First-principles data

[GGA-PBEsol] rhombohedral Pb2Cd2SnSe5 (No. 160): formation enthalpy = -0.49 eV/atom
[r²SCAN+rVV10] hexagonal BaPtTe (No. 187) (remark: doubtful: it includes the strain energy of another functional's geometry): formation enthalpy = -1.30 eV/atom
[r²SCAN] orthorhombic ScZr2NiCu2Ga3 (No. 38): formation enthalpy = -0.56 eV/atom
[r²SCAN+U] monoclinic TlPu2Cl6 (No. 12): formation enthalpy = -2.13 eV/atom
[AM05] tetragonal Ti5Co (No. 123): formation enthalpy = -0.13 eV/atom
[GGA-PBEsol] orthorhombic Ti3W3Si4 (No. 38): formation enthalpy = -0.58 eV/atom
[r²SCAN] orthorhombic Ti2V3B6 (No. 65): formation enthalpy = -0.91 eV/atom
[HSE06+D3(BJ)] ZrSn2Se6 (C2/m): formation enthalpy = -0.77 eV/atom
[rVV10] monoclinic IrSnS4 (No. 10): formation enthalpy = -0.49 eV/atom
[LDA] Cu2Bi2O2SSe (P4mm): formation enthalpy = -0.82 eV/atom
[rMS-RPBEl] trigonal BaMnZnF6 (No. 149): formation enthalpy = -2.76 eV/atom
[r²SCAN+rVV10] monoclinic Ba6Rh2As (No. 12): formation enthalpy = -0.49 eV/atom
[r²SCAN] orthorhombic MnPt5 (No. 65): formation enthalpy = -0.36 eV/atom
[OFR2] VRuFePt (Pmmm) (remark: doubtful: it includes the strain energy of another functional's geometry): formation enthalpy = -0.27 eV/atom
[r²SCAN] tetragonal MgZn2In (No. 123): formation enthalpy = -0.01 eV/atom
[PBEsol+D3(BJ)] tetragonal AgLiHgSiSe4 (No. 82): formation enthalpy = -0.43 eV/atom
[MACE-MPA-0 (machine-learned potential)] trigonal SrMgO2 (No. 152): formation enthalpy = -2.74 eV/atom
[r²SCAN] Sr6Cu3N5 (P42mc): formation enthalpy = -0.62 eV/atom
[HSE06] tetragonal ZrTaRu2 (No. 123): formation enthalpy = -0.67 eV/atom
[r²SCAN] tetragonal Ni6SiSb (No. 123): formation enthalpy = -0.25 eV/atom
[SevenNet-0 (machine-learned potential)] monoclinic Ba3Sr3O2S4 (No. 8): formation enthalpy = -2.22 eV/atom
[r²SCAN] LaPoF (P63/mmc): formation enthalpy = -2.86 eV/atom
[HSE06] tetragonal MnNiCu2 (No. 139): formation enthalpy = -0.11 eV/atom
[GGA-PBEsol] monoclinic CaTiF5 (No. 15): formation enthalpy = -3.58 eV/atom